Simulation summary

| compound | symmetry | functional | result |
|---|---|---|---|
| F4MnSn | P-1, No. 2 | r2SCAN+U | hole mass (at 24° from [01−1]) 2.8 m_e; hole mass (along a) 12 m_e; hole mass (at 15° from [011]) 38 m_e |
| CoF3H | P21/c, No. 14 | r2SCAN+U+rVV10 | hole mass (at 2° from c) 17 m_e; hole mass (along b) 18 m_e |